Computed values

Formula; Symmetry; Method; Density of states within about 0.4 eV of the Fermi energy [states/eV per atom]
In3B3As4Sb2; P3m1; r2SCAN; 0.146